Calculated properties

Within r2SCAN+rVV10, a Pnnm ruthenium diantimonide (110)/F$\bar{4}$3m aluminum antimonide (110) stack is found to have an interfacial work of separation of 0.792 J/m2, a shortest nearest-neighbour distance across the interface of 2.72 Å and an interface dipole potential of -0.256 eV. an I4/mmm La$_2$BiO$_2$(101)/Fm$\bar{3}$m barium oxide (100) stack was studied in r2SCAN+rVV10 (remark: this method failed a lab check: work of separation), where its interfacial work of separation equals 0.842 J/m2. Within r2SCAN+rVV10, the PdCoO$_2$(01$\bar{1}$2)–gold(001) interface is found to have an interfacial work of separation of 1.56 J/m2, a work of adhesion (lesser of the work of separation and twice the metal surface energy) of 1.56 J/m2, a Young's contact angle of 83 deg and an interlayer distance at the interface of 1.95 Å. Within r2SCAN+rVV10, a Fm$\bar{3}$m aluminum(100)/Fm$\bar{3}$m actinium(100) stack is found to have an interfacial work of separation of 1.95 J/m2, a shortest nearest-neighbour distance across the interface of 3.39 Å and a Φ(Al) − Φ(Ac) of 1.63 eV. a Fd$\bar{3}$m HfMo$_2$(100)/Fm$\bar{3}$m yttrium monoselenide (100) stack was studied in r2SCAN+rVV10, where its interfacial work of separation equals 2.11 J/m2, its shortest nearest-neighbour distance across the interface equals 2.54 Å and its Φ(HfMo$_2$) − Φ(YSe) equals 1.00 eV. Within r2SCAN+rVV10, a P6$_3$/mmc terbium(0001)/R$\bar{3}$m bismuth selenide (0001) stack (remark: this method failed a lab check: work of separation) is found to have an interfacial work of separation of 2.25 J/m2. R-3m Bi4Se3(0001) on P63mc CdSe(10-10) was studied in r2SCAN+rVV10 (remark: this method failed a lab check: work of separation), where its interfacial work of separation equals 0.436 J/m2. a P$\bar{4}$m2 Ga$_2$AsP(100) [zincblende (110)]/R$\bar{3}$m bismuth telluride (0001) stack was studied in r2SCAN+rVV10, where its interfacial work of separation equals 0.30 J/m2 and its shortest nearest-neighbour distance across the interface equals 3.12 Å. a P4$_2$/mnm molybdenum dioxide (100)/R$\bar{3}$c alumina(0001) stack was studied in r2SCAN+rVV10 (remark: this method failed a lab check: work of separation), where its interfacial work of separation equals 0.721 J/m2. Within r2SCAN+rVV10, a C2/m Nb$_2$Se(100)/Fm$\bar{3}$m barium sulfide (100) stack (remark: this method failed a lab check: work of separation) is found to have an interfacial work of separation of 0.818 J/m2. Within r2SCAN+rVV10, a R$\bar{3}$c aluminum fluoride (10$\bar{1}$1)/R$\bar{3}$ CaPdF$_6$(01$\bar{1}$2) stack is found to have an interfacial work of separation of 0.821 J/m2, a shortest nearest-neighbour distance across the interface of 1.82 Å and an interface dipole potential of 1.93 eV. Within r2SCAN+rVV10, a R$\bar{3}$m aluminum carbide (0001)/P6$_3$/mmc InGaO$_3$(0001) stack is found to have an interfacial work of separation of 1.25 J/m2, a shortest nearest-neighbour distance across the interface of 1.88 Å and an interface dipole potential of 0.563 eV. Within r2SCAN+rVV10, a P$\bar{3}$m1 SrMg$_2$As$_2$(0001)/P$\bar{3}$m1 thulium oxysulfide (0001) stack is found to have an interfacial work of separation of 0.756 J/m2, a shortest nearest-neighbour distance across the interface of 2.10 Å and an interface dipole potential of 0.300 eV. a Pbcn ditungsten carbide (101)/P6$_3$/mmc yttrium fluorosulfide (0001) stack was studied in r2SCAN+rVV10 (remark: this method failed a lab check: work of separation), where its interfacial work of separation equals 1.24 J/m2. Within r2SCAN+rVV10, a Pbcn ditungsten carbide (010)/P6/mmm NbAu$_2$(10$\bar{1}$0) stack is found to have an interfacial work of separation of 5.50 J/m2, a shortest nearest-neighbour distance across the interface of 2.10 Å and a Φ(W$_2$C) − Φ(NbAu$_2$) of -0.13 eV. P4/nmm BaHI(001) on Fm-3m RaF2(110) was studied in r2SCAN+rVV10, where its interfacial work of separation equals 0.15 J/m2, its shortest nearest-neighbour distance across the interface equals 3.72 Å and its interface dipole potential equals -0.02 eV.